Computed values

| compound | space group | case | method | remark | formation energy with the Fermi level at midgap [eV] |
|---|---|---|---|---|---|
| W₂MoSe₂S₄ | #187 | F(Se) defect, in the growth that favours it most | r2SCAN+rVV10 with HSE06 band edges | further charges may be stable | 1.02 |